At the DFT-r2SCAN level, TlMoO2(PO4) (Fddd) shows a total spin moment of 0.00 μB per formula unit. At the DFT-r2SCAN level, rhombohedral Sc3Se4 (R-3m) shows a total spin moment of 0.00 μB per formula unit. At the HSE06+D3 level, rhombohedral NaSnP (R3m) shows a total spin moment of 0.00 μB per formula unit. According to DFT-r2SCAN, orthorhombic SmCrSe3 (Pnma) (remark: 4f moments left out) has a total spin moment of 0.00 μB per formula unit. According to r2SCAN+rVV10, orthorhombic AuInSe2 (Fdd2) has a total spin moment of 0.00 μB per formula unit. According to DFT-r2SCAN, orthorhombic YGa4N5 (Cmc21) has a total spin moment of 0.00 μB per formula unit. At the DFT-r2SCAN level, orthorhombic CrFeAl12 (Amm2) shows a total spin moment of 0.46 μB per formula unit. At the r2SCAN+rVV10 level, hexagonal Co2TeSe (P-6m2) shows a total spin moment of 2.81 μB per formula unit. At the DFT-r2SCAN level, orthorhombic Sc3Bi2Se (Fddd) shows a total spin moment of 0.00 μB per formula unit. At the DFT-PBE level, orthorhombic HfTa2Ir3Ge3 (Imm2) shows a total spin moment of 0.00 μB per formula unit. At the BLYP level, monoclinic MgMnO2 (C2/m) shows a total spin moment of 0.00 μB per formula unit. At the r2SCAN+D4 level, Bi2PtTe2Se3 (P-3m1) shows a total spin moment of 0.00 μB per formula unit. At the DFT-PBE level, cubic cobalt monogermanide (CoGe) (Pm-3m) shows a total spin moment of 0.81 μB per formula unit. At the DFT-r2SCAN level, rhombohedral CaY8Bi7Te24 (R3m) shows a total spin moment of 0.00 μB per formula unit. At the DFT-r2SCAN level, tetragonal lutetium oxide fluoride (LuOF) (P4/nmm) shows a total spin moment of 0.00 μB per formula unit. At the r2SCAN+rVV10 level, MgSn(BO3)2 (R-3) shows a total spin moment of 0.00 μB per formula unit. At the DFT-r2SCAN level, monoclinic LiTiTa3N5 (C2/m) shows a total spin moment of 0.00 μB per formula unit. According to r2SCAN+U, triclinic CuMo2O7 (P-1) (remark: the magnetic order is undecided) has a total spin moment of 0.00 μB per formula unit. According to DFT-r2SCAN, YCoSi2 (P21/m) has a total spin moment of 0.62 μB per formula unit. At the DFT-r2SCAN level, TaNb2Au2C2 (R-3m) shows a total spin moment of 0.00 μB per formula unit. At the DFT-PBEsol level, orthorhombic Ni2Pd2Cu (Cmcm) (remark: another spin order may be lower) shows a total spin moment of 1.80 μB per formula unit. According to DFT-PBE, orthorhombic RbGd2F7 (Cmmm) has a total spin moment of 0.00 μB per formula unit. At the WC level, trigonal Ag2Co7Sn3 (P3m1) (remark: another spin order may be lower) shows a total spin moment of 8.38 μB per formula unit. According to DFT-HSE06, monoclinic SrLaMnTaO6 (Pc) has a total spin moment of 0.00 μB per formula unit.